First-principles data

With PET-OMat-S (machine-learned potential), we obtain for TiCu2 in P63/mmc a unit cell volume of 164.3 Å³, a number of formula units Z of 4 and a volume per atom of 13.69 Å³.
With r2SCAN meta-GGA, we obtain for SrIn2O4 in Ama2 a volume of the unit cell (Z = 4) of 490.7 Å³.
Calculations on Li3SbSe4 in P-43m with PET-OMat-S (machine-learned potential) yield a cell volume V of 262.3 Å³ and a number of formula units Z of 1.
Calculations on PbSrSbBr in R3m with r2SCAN+rVV10 yield a unit-cell volume (hexagonal axes, 12 atoms) of 426.7 Å³.
With r2SCAN meta-GGA, we obtain for WPt3 in I4/mmm a volume of the unit cell (8 atoms) of 121.5 Å³.
Calculations on Cd3HgSe4 in Pm with DFT-LDA yield a volume of the unit cell of 221.6 Å³ and a number of formula units Z of 1.
With PET-MAD-S 1.6 (machine-learned potential), we obtain for SnSiGe2 in P-4m2 a cell volume V of 99.48 Å³, a number of formula units Z of 1 and a volume per atom of 24.87 Å³.
With DFT (PBEsol), we obtain for β-tin monosulfide a unit-cell volume (8 atoms) of 184.4 Å³.